Computed values

| Formula | Space group | Functional | Conventional cell volume (8 atoms) [Å³] | Volume per atom [Å³] |
|---|---|---|---|---|
| monoclinic AgGe3Te4 | Pm | DFT (r2SCAN) | 211.8 | 26.48 |